First-principles data

HSE06 hybrid DFT run on ordered In0.125Ga0.875Sb [F-43m, cubic] finished: hole effective mass (harmonic mean over directions) = 0.077 m_e, energy of mixing ΔE_mix (reference states: InSb and GaSb, both in space group F-43m) = 10.40 meV per atom